DFT results

Within DFT (r2SCAN), YFeGe2 [Pnma] is found to have a plasma energy ħω_p of 2.01 eV, a Fermi velocity vF (rms) of 2.91 ×10⁵ m/s, a ρ·λ of 38.1 ×10⁻¹⁶ Ω m², a lowest plasma frequency ωp of 1.92 eV, a largest intraband plasma frequency of 2.09 eV and a resistivity–mean free path product along the best axis of 37.0 ×10⁻¹⁶ Ω m².
Within DFT (r2SCAN), V3CrMn4 [P4/mmm] is found to have a plasma energy ħω_p of 4.36 eV, a Fermi velocity vF (rms) of 4.65 ×10⁵ m/s, a ρ·λ of 14.2 ×10⁻¹⁶ Ω m², a lowest plasma frequency ωp of 4.25 eV, a largest intraband plasma frequency of 4.56 eV and a resistivity–mean free path product along the best axis of 14.2 ×10⁻¹⁶ Ω m².
Ca3MgPd8 [R3m] was studied in DFT (r2SCAN), where its plasma energy ħω_p equals 3.78 eV, its Fermi velocity vF (rms) equals 4.13 ×10⁵ m/s, its ρ·λ equals 15.1 ×10⁻¹⁶ Ω m², its lowest plasma frequency ωp equals 3.74 eV, its largest intraband plasma frequency equals 3.80 eV and its resistivity–mean free path product along the best axis equals 14.9 ×10⁻¹⁶ Ω m².
Within DFT (r2SCAN), Zr3Ru5B2 [P4/mbm] is found to have a plasma energy ħω_p of 3.46 eV, a Fermi velocity vF (rms) of 3.56 ×10⁵ m/s, a ρ·λ of 15.9 ×10⁻¹⁶ Ω m², a lowest plasma frequency ωp of 3.32 eV, a largest intraband plasma frequency of 3.74 eV and a resistivity–mean free path product along the best axis of 13.0 ×10⁻¹⁶ Ω m².
Within DFT (r2SCAN), Ce2NpTaN6 [P21/c] is found to have a plasma energy ħω_p of 0.59 eV, a Fermi velocity vF (rms) of 0.50 ×10⁵ m/s, a ρ·λ of 76.9 ×10⁻¹⁶ Ω m², a lowest plasma frequency ωp of 0.51 eV, a largest intraband plasma frequency of 0.64 eV and a resistivity–mean free path product along the best axis of 64.5 ×10⁻¹⁶ Ω m².
Pd3PtAs2 [Cmc21] was studied in DFT (r2SCAN), where its plasma energy ħω_p equals 2.87 eV, its Fermi velocity vF (rms) equals 4.04 ×10⁵ m/s, its ρ·λ equals 25.3 ×10⁻¹⁶ Ω m², its lowest plasma frequency ωp equals 2.65 eV, its largest intraband plasma frequency equals 3.00 eV and its resistivity–mean free path product along the best axis equals 23.1 ×10⁻¹⁶ Ω m².
ZrHg [P4/mmm] was studied in DFT (r2SCAN), where its plasma energy ħω_p equals 4.02 eV, its Fermi velocity vF (rms) equals 5.01 ×10⁵ m/s, its ρ·λ equals 16.9 ×10⁻¹⁶ Ω m², its lowest plasma frequency ωp equals 3.53 eV, its largest intraband plasma frequency equals 4.25 eV and its resistivity–mean free path product along the best axis equals 14.8 ×10⁻¹⁶ Ω m².
Within DFT (r2SCAN), ScNi4Sb [F-43m] is found to have a plasma energy ħω_p of 1.45 eV, a Fermi velocity vF (rms) of 1.49 ×10⁵ m/s and a ρ·λ of 40.6 ×10⁻¹⁶ Ω m².
Nb5Ge3 [I4/mcm] was studied in DFT (r2SCAN), where its plasma energy ħω_p equals 2.78 eV, its Fermi velocity vF (rms) equals 3.29 ×10⁵ m/s, its ρ·λ equals 22.8 ×10⁻¹⁶ Ω m², its lowest plasma frequency ωp equals 2.75 eV, its largest intraband plasma frequency equals 2.79 eV and its resistivity–mean free path product along the best axis equals 21.3 ×10⁻¹⁶ Ω m².
Within DFT (r2SCAN), PaRh3H [Pm-3m] is found to have a plasma energy ħω_p of 4.63 eV, a Fermi velocity vF (rms) of 3.92 ×10⁵ m/s and a ρ·λ of 11.0 ×10⁻¹⁶ Ω m².
Within DFT (r2SCAN), Y3HfRh4 [P4/mmm] is found to have a plasma energy ħω_p of 4.31 eV, a Fermi velocity vF (rms) of 5.23 ×10⁵ m/s, a ρ·λ of 15.3 ×10⁻¹⁶ Ω m², a lowest plasma frequency ωp of 3.74 eV, a largest intraband plasma frequency of 5.26 eV and a resistivity–mean free path product along the best axis of 11.4 ×10⁻¹⁶ Ω m².
Sc3Ir2PdSn3 [P-62m] was studied in DFT (r2SCAN), where its plasma energy ħω_p equals 2.26 eV, its Fermi velocity vF (rms) equals 4.58 ×10⁵ m/s, its ρ·λ equals 49.1 ×10⁻¹⁶ Ω m², its lowest plasma frequency ωp equals 1.46 eV, its largest intraband plasma frequency equals 3.32 eV and its resistivity–mean free path product along the best axis equals 26.8 ×10⁻¹⁶ Ω m².
Within r2SCAN+rVV10, CsTlAgTe2 [C2/m] is found to have a plasma energy ħω_p of 2.27 eV, a Fermi velocity vF (rms) of 7.31 ×10⁵ m/s, a ρ·λ of 70.3 ×10⁻¹⁶ Ω m², a lowest plasma frequency ωp of 0.21 eV, a largest intraband plasma frequency of 3.90 eV and a resistivity–mean free path product along the best axis of 23.9 ×10⁻¹⁶ Ω m².
Within DFT (r2SCAN), SrCu2In5 [Immm] is found to have a plasma energy ħω_p of 4.94 eV, a Fermi velocity vF (rms) of 8.83 ×10⁵ m/s, a ρ·λ of 18.5 ×10⁻¹⁶ Ω m², a lowest plasma frequency ωp of 4.27 eV, a largest intraband plasma frequency of 5.81 eV and a resistivity–mean free path product along the best axis of 13.8 ×10⁻¹⁶ Ω m².
Zr6RhGe2 [P-62m] was studied in DFT (r2SCAN), where its plasma energy ħω_p equals 3.22 eV, its Fermi velocity vF (rms) equals 2.54 ×10⁵ m/s, its ρ·λ equals 12.9 ×10⁻¹⁶ Ω m², its lowest plasma frequency ωp equals 2.52 eV, its largest intraband plasma frequency equals 4.29 eV and its resistivity–mean free path product along the best axis equals 7.85 ×10⁻¹⁶ Ω m².
Within DFT (r2SCAN), Ni4RhAl5 [P4/mmm] is found to have a plasma energy ħω_p of 5.78 eV, a Fermi velocity vF (rms) of 6.41 ×10⁵ m/s, a ρ·λ of 9.77 ×10⁻¹⁶ Ω m², a lowest plasma frequency ωp of 5.39 eV, a largest intraband plasma frequency of 5.96 eV and a resistivity–mean free path product along the best axis of 9.35 ×10⁻¹⁶ Ω m².
Ra3Re2O9 [R-3m] was studied in DFT (r2SCAN), where its plasma energy ħω_p equals 1.48 eV, its Fermi velocity vF (rms) equals 2.37 ×10⁵ m/s, its ρ·λ equals 54.5 ×10⁻¹⁶ Ω m², its lowest plasma frequency ωp equals 0.72 eV, its largest intraband plasma frequency equals 1.74 eV and its resistivity–mean free path product along the best axis equals 40.1 ×10⁻¹⁶ Ω m².
Ta5FeRu4 [P4/mmm] was studied in DFT (r2SCAN), where its plasma energy ħω_p equals 3.99 eV, its Fermi velocity vF (rms) equals 4.02 ×10⁵ m/s, its ρ·λ equals 14.5 ×10⁻¹⁶ Ω m², its lowest plasma frequency ωp equals 2.69 eV, its largest intraband plasma frequency equals 4.50 eV and its resistivity–mean free path product along the best axis equals 11.5 ×10⁻¹⁶ Ω m².
ScCr2Pd9 [P4/mmm] was studied in DFT (r2SCAN), where its plasma energy ħω_p equals 3.17 eV, its Fermi velocity vF (rms) equals 2.49 ×10⁵ m/s, its ρ·λ equals 14.1 ×10⁻¹⁶ Ω m², its lowest plasma frequency ωp equals 2.45 eV, its largest intraband plasma frequency equals 3.47 eV and its resistivity–mean free path product along the best axis equals 12.5 ×10⁻¹⁶ Ω m².
Within DFT (r2SCAN), ScRhAu2 [I-4m2] is found to have a plasma energy ħω_p of 4.33 eV, a Fermi velocity vF (rms) of 5.41 ×10⁵ m/s, a ρ·λ of 14.9 ×10⁻¹⁶ Ω m², a lowest plasma frequency ωp of 3.80 eV, a largest intraband plasma frequency of 5.23 eV and a resistivity–mean free path product along the best axis of 11.1 ×10⁻¹⁶ Ω m².
CuAu8In2 [C2/m] was studied in DFT (r2SCAN), where its plasma energy ħω_p equals 6.99 eV, its Fermi velocity vF (rms) equals 11.2 ×10⁵ m/s, its ρ·λ equals 11.9 ×10⁻¹⁶ Ω m², its lowest plasma frequency ωp equals 6.34 eV, its largest intraband plasma frequency equals 7.80 eV and its resistivity–mean free path product along the best axis equals 9.77 ×10⁻¹⁶ Ω m².
BaPt3In4 [P4/mmm] was studied in DFT (r2SCAN), where its plasma energy ħω_p equals 4.95 eV, its Fermi velocity vF (rms) equals 6.68 ×10⁵ m/s, its ρ·λ equals 14.1 ×10⁻¹⁶ Ω m², its lowest plasma frequency ωp equals 4.08 eV, its largest intraband plasma frequency equals 5.33 eV and its resistivity–mean free path product along the best axis equals 11.9 ×10⁻¹⁶ Ω m².
Within DFT (r2SCAN), Ca3Pd7B2 [R-3m] is found to have a plasma energy ħω_p of 3.01 eV, a Fermi velocity vF (rms) of 5.53 ×10⁵ m/s, a ρ·λ of 32.0 ×10⁻¹⁶ Ω m², a lowest plasma frequency ωp of 2.44 eV, a largest intraband plasma frequency of 3.90 eV and a resistivity–mean free path product along the best axis of 21.0 ×10⁻¹⁶ Ω m².
Within r2SCAN+rVV10, Tl4UTe5 [I4/m] is found to have a plasma energy ħω_p of 3.84 eV, a Fermi velocity vF (rms) of 6.63 ×10⁵ m/s, a ρ·λ of 24.0 ×10⁻¹⁶ Ω m², a lowest plasma frequency ωp of 0.85 eV, a largest intraband plasma frequency of 6.54 eV and a resistivity–mean free path product along the best axis of 8.37 ×10⁻¹⁶ Ω m².